Computed values

formula  space group  functional  result
InGeO3  P-31m  r²SCAN  C_V at 50 K 14.5 J/(mol K); C_V at 100 K 39.5 J/(mol K); C_V at 200 K 76.0 J/(mol K); C_V at 298 K 95.0 J/(mol K); C_V at 600 K 115.5 J/(mol K); C_V at 1000 K 121.0 J/(mol K)
BaSr2SnN  P4/mmm  r2SCAN+rVV10  ΔE_hull 39 meV/atom; cohesive energy 3.65 eV atom⁻¹; total DOS at the Fermi energy 0.70 per eV per atom; bare linear specific-heat coefficient γ_b 8.30 mJ/(mol K²); density ρ 4.97 g/cm³; ΔH_f (incl. SOC) -0.782 eV atom⁻¹
YPdIn  P-62m  r²SCAN  vibrational entropy S_vib at T = 50 K 17.4 J/(mol K); vibrational entropy S_vib at T = 100 K 50.7 J/(mol K); vibrational entropy S_vib at T = 200 K 96.3 J/(mol K); vibrational entropy S_vib at T = 298 K 125.1 J/(mol K); vibrational entropy S_vib at T = 600 K 176.4 J/(mol K); vibrational entropy S_vib at T = 1000 K 214.5 J/(mol K)
Bi3O4Cl  C2/c  r²SCAN  C_V at 50 K 64.0 J/(mol K); C_V at 100 K 107.2 J/(mol K); C_V at 200 K 151.2 J/(mol K); C_V at 298 K 172.0 J/(mol K); C_V at 600 K 191.2 J/(mol K); C_V at 1000 K 196.8 J/(mol K)
Mg2PdAu8  C2/m  r²SCAN  ΔE_hull 6 meV/atom; cohesive energy 3.52 eV atom⁻¹; total DOS at the Fermi energy 0.26 per eV per atom; bare linear specific-heat coefficient γ_b 6.7 mJ/(mol K²); density ρ 15.28 g/cm³; ΔH_f (incl. SOC) -0.346 eV atom⁻¹
MgIn2SnO6  R3  r²SCAN  C_V at 50 K 24 J/(mol K); C_V at 100 K 72 J/(mol K); C_V at 200 K 151 J/(mol K); C_V at 298 K 192 J/(mol K); C_V at 600 K 232 J/(mol K); C_V at 1000 K 243 J/(mol K)
Mn3OF5  Cmmm  r2SCAN+U  ΔE_hull 27 meV/atom; total DOS at the Fermi energy 0.06 per eV per atom; bare linear specific-heat coefficient γ_b 1.17 mJ/(mol K²); density ρ 4.11 g/cm³
Na3NiH5  Cmcm  r²SCAN  C_V at 50 K 31.5 J/(mol K); C_V at 100 K 77.4 J/(mol K); C_V at 200 K 118.8 J/(mol K); C_V at 298 K 142.2 J/(mol K); C_V at 600 K 180.9 J/(mol K); C_V at 1000 K 203.4 J/(mol K)
MgCu2Cd  Fm-3m  r²SCAN  lowest optical-branch frequency at the BZ center (negative for an imaginary mode) 116.2 1/cm; α_V/3 (300 K) 20.13 ×10⁻⁶ K⁻¹; mean Gruneisen parameter ⟨γ⟩ (300 K) 2.145; constant-pressure heat capacity at room temperature 99.36 J/(mol K); entropy at 298.15 K 151.08 J/(mol K)
Sr2CrPaS6  P2_1/c  r²SCAN  vibrational entropy S_vib at T = 50 K 33 J/(mol K); vibrational entropy S_vib at T = 100 K 106 J/(mol K); vibrational entropy S_vib at T = 200 K 232 J/(mol K); vibrational entropy S_vib at T = 298 K 320 J/(mol K); vibrational entropy S_vib at T = 600 K 487 J/(mol K); vibrational entropy S_vib at T = 1000 K 613 J/(mol K)
Mn2Al3  P-1  r²SCAN  ΔE_hull 31 meV/atom; cohesive energy 3.71 eV atom⁻¹; total DOS at the Fermi energy 0.42 per eV per atom; bare linear specific-heat coefficient γ_b 4.95 mJ/(mol K²); density ρ 4.48 g/cm³
CaNiCuP2  I-4m2  r²SCAN  ΔE_hull 8 meV/atom; cohesive energy 4.27 eV atom⁻¹; total DOS at the Fermi energy 0.25 per eV per atom; bare linear specific-heat coefficient γ_b 2.90 mJ/(mol K²); density ρ 5.09 g/cm³